compound; symmetry; functional; remark; result
tetragonal HfTe; I41md; DFT-r2SCAN; -; "unit cell volume 187.2 Å³; number of atoms in the cell 8; volume per atom 23.40 Å³"
La3ZnN; P4/mmm; MACE-MPA-0 (machine-learned potential); -; "unit-cell volume 124.3 Å³; number of formula units Z 1"
tetragonal AlMn2LaMg; I-4m2; DFT-HSE06; doubtful: it relaxed to a cell whose proportions differ from the given one's by over 8%; "volume of the conventional unit cell 240.2 Å³; number of atoms in the cell 10"
rhombohedral TcTiMn2O6; R-3; r2SCAN+U; -; "conventional cell volume (hexagonal axes, 60 atoms) 667.2 Å³; volume per atom 11.12 Å³"